Computed values

Q: What does optB88-vdW give for 2H-ScCuO₂?
A: The unit cell volume (Z = 2) is 103.3 Å³.

Q: What does DFT (r2SCAN) give for Sr2CaInN (space group P4/mmm)?
A: The unit cell volume is 138.3 Å³ and the number of atoms in the cell is 5.

Task: estimate the PET-MAD-S 1.6 (machine-learned potential) result for HfZr2N3 (space group P-3m1).
Answer: unit cell volume (Z = 1) 72.03 Å³

Q: What does DFT-PBE give for NbRh (space group Pmma)?
A: The unit cell volume (Z = 2) is 64.47 Å³.

Q: What does DFT-PBEsol give for Sm2NiSnO6 (space group P4/mmm)?
A: The unit cell volume (10 atoms) is 119.7 Å³ and the volume per atom is 11.97 Å³.

Task: estimate the DFT (r2SCAN) result for NbSi2C3 (space group I-4m2).
Answer: unit cell volume 140.0 Å³, number of formula units Z 2 and volume per atom 11.66 Å³

Q: What does DFT (r2SCAN) give for NiMoO3 (space group Cmcm)?
A: The unit cell volume (Z = 4) is 197.8 Å³.

Q: What does r2SCAN+rVV10 give for Rb₃Ce₂ThTe₆ (space group C2/m)?
A: The unit cell volume is 943.0 Å³, the number of atoms in the cell is 24 and the volume per atom is 39.29 Å³.